compound, space group, method, result
InGaAlP3, "Cm, no. 8", GFN1-xTB (tight binding), volume of the unit cell (12 atoms) 276.8 Å³; volume per atom 23.07 Å³
LiRh2Ga, "Fm-3m, no. 225", r2SCAN, volume of the unit cell 204.3 Å³; number of formula units Z 4
NbSe2I2, "C2/m, no. 12", r2SCAN+rVV10, volume of the unit cell (20 atoms) 605.4 Å³; volume per atom 30.27 Å³
Ni8Sb2P, "C2/m, no. 12", r2SCAN, volume of the unit cell (Z = 2) 274.7 Å³; volume per atom 12.49 Å³
CsZnAs3O6, R3, r2SCAN, volume of the unit cell (hexagonal axes) 611.5 Å³; number of atoms in the cell 33
CdBiO2Cl, "P2_1/m, no. 11", PBEsol, volume of the unit cell 187.4 Å³; number of formula units Z 2
CoAl, P-3m1, MACE-MPA-0 (machine-learned potential), volume of the unit cell 51.35 Å³; number of atoms in the cell 4; volume per atom 12.84 Å³
Mg3H, "P6_3/m, no. 176", r2SCAN, volume of the unit cell (8 atoms) 147.6 Å³; volume per atom 18.45 Å³
LiNiO6I, "P312, no. 149", PBEsol, volume of the unit cell 98.75 Å³; number of formula units Z 1; volume per atom 10.97 Å³
Na2AuAs, "Cmcm, no. 63", r2SCAN, volume of the unit cell 358.9 Å³; number of atoms in the cell 16; volume per atom 22.43 Å³
PdAg2Se, "Cmcm, no. 63", r2SCAN+rVV10, volume of the unit cell 289.3 Å³; number of formula units Z 4
Sc2O(TeO3)2, "C2/c, no. 15", r2SCAN, volume of the unit cell 670.6 Å³; number of formula units Z 4
Cs3PuO4(OH)2·3H2O, "C2/c, no. 15", r2SCAN, volume of the unit cell (84 atoms) 1152 Å³
La2Pd5Sn3, "Ibam, no. 72", r2SCAN, volume of the unit cell 878.0 Å³; number of formula units Z 4
copper dialuminide, "I4/mmm, no. 139", r2SCAN+rVV10, volume of the unit cell (6 atoms) 84.59 Å³; volume per atom 14.10 Å³
HgCd4Se2Te3, "R3m, no. 160", HSE06, volume of the unit cell (hexagonal axes) 982.6 Å³; number of atoms in the cell 30